{"formula": "YScPd", "sg": "P-62m", "xc": "DFT-r2SCAN", "magnetic moment [Bohr magnetons per atom]": 0.00}
{"formula": "Tl3Bi2Br9", "sg": "P-3m1, #164", "xc": "DFT-PBE", "magnetic moment [Bohr magnetons per atom]": 0.00}
{"formula": "CdCoS2", "sg": "P3m1, #156", "xc": "DFT-r2SCAN", "magnetic moment [Bohr magnetons per atom]": 0.00}
{"formula": "PdSc2RuTe2", "sg": "P-4m2, #115", "xc": "optB86b-vdW", "magnetic moment [Bohr magnetons per atom]": 0.00}